Calculated properties

compound & symmetry & functional & cell volume per atom [Å3/atom] \\
\hline
Sr$_2$InSn$_2$ & C2/m & DFT-r2SCAN & 32.4 \\
Pr$_6$MoO$_{12}$ & R$\bar{3}$ & DFT-r2SCAN & 15.6 \\